| Formula | Symmetry | Theory | Interband contribution to ε_2 at 0.5 eV | Interband contribution to ε_2 at 0.75 eV | Interband contribution to ε_2 at 1 eV | Interband contribution to ε_2 at 1.25 eV | Interband contribution to ε_2 at 1.5 eV | Interband contribution to ε_2 at 2 eV |
|---|---|---|---|---|---|---|---|---|
| Zr6Rh5Cu | Immm, no. 71 | r2SCAN | 100 | 48 | 30 | 22 | 17 | 9.4 |